Simulation summary

## IrLa2Si (Pmc2_1, orthorhombic)
r2SCAN results
unit cell volume (8 atoms): 201.1 Å³